Calculated properties

[r²SCAN+rVV10] C4H12Cl2CoN20 in P4nc, at 8 GPa: largest local magnetic moment (spin contribution) = 0.873 μB
[HSE06] CdCr2VO6 in R3, +3% uniaxial strain along [11-20], other dimensions held: largest local magnetic moment (spin contribution) = 2.641 μB
[HSEsol] Ti2RuFeO6 in Cm: largest local magnetic moment (spin contribution) = 3.657 μB
[HSE06] high-temperature tetragonal La2NiO4, uniaxial [001] strain of +1.5% (remark: not the ground state): largest local magnetic moment (spin contribution) = 1.718 μB [experiment: unstrained La2NiO4 (phase not stated): ordered moment = 1.68 μB (for Ni, neutron diffraction)]
[HSE06] NiVO4 in Imma, +1.2% (001) biaxial strain: largest local magnetic moment (spin contribution) = 0.942 μB
[PBEsol+SOC] SrMoF6 in P312: largest local magnetic moment (spin contribution) = 1.663 μB, magnitude of the largest atomic orbital magnetic moment = 0.492 μB
[PBEsol] InAlPAs in Pmm2, V_Al× (next to 4 As), 32-atom supercell: largest local magnetic moment (spin contribution) = 0.093 μB
[PBEsol+U] DyNi2O6 in P-31m: largest local magnetic moment (spin contribution) = 5.103 μB
[PBEsol] UCuAs2 in P4/nmm, +1.5% biaxial strain in the (001) plane, other dimensions held (remark: doubtful: differences from other cells or methods may come from unequal k-meshes, smearings or other settings): largest local magnetic moment (spin contribution) = 1.905 μB
[r²SCAN] trirutile Ta2VO6 (remark: not the ground state): largest local magnetic moment (spin contribution) = 2.215 μB
[r²SCAN] Cs2KMoBrCl5 in I4mm: largest local magnetic moment (spin contribution) = 2.499 μB, excess enthalpy over a mechanical mixture of Fm-3m Cs2KMoBr6 and Fm-3m Cs2KMoCl6 = 1.954 meV atom⁻¹
[PBE] Mn23B2C4 in Imm2: largest local magnetic moment (spin contribution) = 2.250 μB